Computed values

At the HSE06 + spin-orbit coupling level, electrons as charge carriers in Ga₂AlN₃ (Imm2) shows a highest power factor over relaxation time (300 K) of 2.0 ×10¹⁰ W/(m K² s), a highest power factor over relaxation time (600 K) of 5.5 ×10¹⁰ W/(m K² s) and a highest power factor over relaxation time (900 K) of 10 ×10¹⁰ W/(m K² s).